| crystal | space group | functional | remark | result |
|---|---|---|---|---|
| Nb<sub>2</sub>CrB<sub>2</sub> | P4/mbm | r2SCAN | - | shear modulus 202 GPa; Young's modulus 483 GPa |
| Tl<sub>2</sub>Cu<sub>3</sub>(AsF<sub>6</sub>)F<sub>6</sub> | R-3m | HSE06 | - | sizes of the largest moments within atomic spheres (Cu) 0.56 μB |
| Ti<sub>4</sub>Ta<sub>2</sub>C<sub>5</sub> (131) | C2/m | r2SCAN | - | work function 3.86 eV |
| 2D heterostructure phosphorene/ZrSeS | - | r2SCAN+rVV10 with HSE06 band edges | this method failed a lab check: barrier for holes | hole barrier from the lower sheet into the upper -0.772 eV |